Simulation summary

With r²SCAN, we obtain for orthorhombic LiInGaAsS₂ (space group Imm2) a volume of the unit cell of 272.6 Å³ and a number of formula units Z of 2.
Calculations on BeZnGe2P2As2 (space group P1) with HSE06 yield a volume of the unit cell of 159.3 Å³ and a number of atoms in the cell of 8.
Calculations on orthorhombic YTa₂N₄ (space group Cmcm) with r²SCAN yield a volume of the unit cell (Z = 4) of 326.8 Å³.
With PBE+D3(BJ), we obtain for Zr2Br5Cl3 (space group P1) a volume of the unit cell of 308.1 Å³ and a number of formula units Z of 1.